Computed values

Calculations on KTlF4 (P31, No. 144) with r2SCAN+SOC yield a VB spin splitting of 8 meV, a spin-splitting parameter α of the valence band of 0.06 eV Å and a spin-orbit-induced spin splitting in the conduction band of 0.00 meV.

With r2SCAN+SOC, we obtain for ZnGa2Cl6 (C2/c, No. 15) a VB spin splitting of 0.00 meV, a spin-splitting parameter α of the valence band of 0.00 eV Å, a spin-orbit-induced spin splitting in the conduction band of 0.00 meV and a spin-splitting coefficient αCB of 0.00 eV Å.

Calculations on C30H34O2 (P-1) with r2SCAN+SOC yield a VB spin splitting of 0.00 meV, a spin-splitting parameter α of the valence band of 0.00 eV Å, a spin-orbit-induced spin splitting in the conduction band of 0.00 meV and a spin-splitting coefficient αCB of 0.00 eV Å.

Calculations on B18H16S2 (P21/c, No. 14) with r2SCAN+SOC yield a VB spin splitting of 0.00 meV, a spin-splitting parameter α of the valence band of 0.00 eV Å, a spin-orbit-induced spin splitting in the conduction band of 0.00 meV and a spin-splitting coefficient αCB of 0.00 eV Å.

With r2SCAN+SOC, we obtain for SrGeN2 (C2/c) a VB spin splitting of 0.00 meV, a spin-splitting parameter α of the valence band of 0.00 eV Å, a spin-orbit-induced spin splitting in the conduction band of 0.00 meV and a spin-splitting coefficient αCB of 0.00 eV Å.

With r2SCAN+SOC, we obtain for Ba4AlSbO8 (Cmmm, No. 65) a VB spin splitting of 0.00 meV, a spin-splitting parameter α of the valence band of 0.00 eV Å, a spin-orbit-induced spin splitting in the conduction band of 0.00 meV and a spin-splitting coefficient αCB of 0.00 eV Å.

With r2SCAN+SOC, we obtain for SrLa2Te4 (Imma) a VB spin splitting of 0.00 meV, a spin-splitting parameter α of the valence band of 0.00 eV Å, a spin-orbit-induced spin splitting in the conduction band of 0.00 meV and a spin-splitting coefficient αCB of 0.00 eV Å.

Calculations on Rb3K3MgBr8 (R-3m) with r2SCAN+SOC yield a VB spin splitting of 0.00 meV, a spin-splitting parameter α of the valence band of 0.00 eV Å, a spin-orbit-induced spin splitting in the conduction band of 0.00 meV and a spin-splitting coefficient αCB of 0.00 eV Å.

With r2SCAN+SOC, we obtain for RbGaThBr6 (P-31c, No. 163) a VB spin splitting of 0.00 meV, a spin-splitting parameter α of the valence band of 0.00 eV Å, a spin-orbit-induced spin splitting in the conduction band of 0.00 meV and a spin-splitting coefficient αCB of 0.00 eV Å.

With r2SCAN+SOC, we obtain for NH4(HF)7F (P21/c, No. 14) a VB spin splitting of 0.00 meV, a spin-splitting parameter α of the valence band of 0.00 eV Å, a spin-orbit-induced spin splitting in the conduction band of 0.00 meV and a spin-splitting coefficient αCB of 0.00 eV Å.

With r2SCAN+SOC, we obtain for Rb2Sn(PO4)2 (P-3, No. 147) a VB spin splitting of 0.00 meV, a spin-splitting parameter α of the valence band of 0.00 eV Å, a spin-orbit-induced spin splitting in the conduction band of 0.00 meV and a spin-splitting coefficient αCB of 0.00 eV Å.

Calculations on RbGeAs (R3m, No. 160) with r2SCAN+SOC yield a VB spin splitting of 75 meV, a spin-orbit-induced spin splitting in the conduction band of 5 meV and a spin-splitting coefficient αCB of 0.42 eV Å.

Calculations on CsRbSeF6 (P3m1) with r2SCAN+SOC yield a VB spin splitting of 0.00 meV and a spin-orbit-induced spin splitting in the conduction band of 0.00 meV.

With r2SCAN+SOC, we obtain for Rb2AsHCl6 (Cm) a VB spin splitting of 8 meV, a spin-orbit-induced spin splitting in the conduction band of 0.00 meV and a spin-splitting coefficient αCB of 0.05 eV Å.

With r2SCAN+SOC, we obtain for Mg2ZnCrN4 (I-42m, No. 121) a VB spin splitting of 2 meV, a spin-orbit-induced spin splitting in the conduction band of 0.00 meV and a spin-splitting coefficient αCB of 0.05 eV Å.

Calculations on Cs2Au2SeS (Amm2, No. 38) with r2SCAN+SOC yield a VB spin splitting of 0.00 meV and a spin-orbit-induced spin splitting in the conduction band of 0.00 meV.

With r2SCAN+SOC, we obtain for BaPdF4 (I4/mcm, No. 140) a VB spin splitting of 0.00 meV, a spin-splitting parameter α of the valence band of 0.00 eV Å, a spin-orbit-induced spin splitting in the conduction band of 0.00 meV and a spin-splitting coefficient αCB of 0.00 eV Å.

Calculations on C2H8NCl (P21/m, No. 11) with r2SCAN+SOC yield a VB spin splitting of 0.00 meV, a spin-splitting parameter α of the valence band of 0.00 eV Å, a spin-orbit-induced spin splitting in the conduction band of 0.00 meV and a spin-splitting coefficient αCB of 0.00 eV Å.

Calculations on RaLuF5 (C2/c, No. 15) with r2SCAN+SOC yield a VB spin splitting of 0.00 meV, a spin-splitting parameter α of the valence band of 0.00 eV Å, a spin-orbit-induced spin splitting in the conduction band of 0.00 meV and a spin-splitting coefficient αCB of 0.00 eV Å.

With r2SCAN+SOC, we obtain for RbTlSnF6 (P-31c, No. 163) a VB spin splitting of 0.00 meV, a spin-splitting parameter α of the valence band of 0.00 eV Å, a spin-orbit-induced spin splitting in the conduction band of 0.00 meV and a spin-splitting coefficient αCB of 0.00 eV Å.

Calculations on Rh2SeSCl2 (Cm) with r2SCAN+SOC yield a VB spin splitting of 15 meV, a spin-orbit-induced spin splitting in the conduction band of 1 meV and a spin-splitting coefficient αCB of 0.12 eV Å.

Calculations on (NH4)2SrFe(CN)6 (P21/c) with r2SCAN+SOC yield a VB spin splitting of 0.00 meV, a spin-splitting parameter α of the valence band of 0.00 eV Å, a spin-orbit-induced spin splitting in the conduction band of 0.00 meV and a spin-splitting coefficient αCB of 0.00 eV Å.

Calculations on KH (Fm-3m, No. 225) with r2SCAN+SOC yield a VB spin splitting of 0.00 meV, a spin-splitting parameter α of the valence band of 0.00 eV Å, a spin-orbit-induced spin splitting in the conduction band of 0.00 meV and a spin-splitting coefficient αCB of 0.00 eV Å.

With r2SCAN+SOC, we obtain for C9H11N3O2 (P-1, No. 2) a VB spin splitting of 0.00 meV, a spin-splitting parameter α of the valence band of 0.00 eV Å, a spin-orbit-induced spin splitting in the conduction band of 0.00 meV and a spin-splitting coefficient αCB of 0.00 eV Å.